r2SCAN+rVV10 run on Li2ZnSe2 (P2/m, #10) finished: formation energy = -1.15 eV per atom